Calculated properties

* Ba2SrNb2O8 (R-3m), on the lattice of Ba2SrV2O8: DFT (PBEsol) (remark: without LO-TO splitting) highest zone-center phonon frequency 902 cm-1
* Zn6CdS7 (#160), +5.4% shear strain between [11-20] and [0001]: Stillinger-Weber (force field) (remark: without LO-TO splitting) highest zone-center phonon frequency 469 cm-1
* MgAs2Te4 (R-3m): r²SCAN+rVV10 (remark: without LO-TO splitting) highest zone-center phonon frequency 240 cm-1
* Al2TeSe4 (#87), -3% uniaxial strain along [110]: DFT (PBEsol) (remark: without LO-TO splitting) highest zone-center phonon frequency 401 cm-1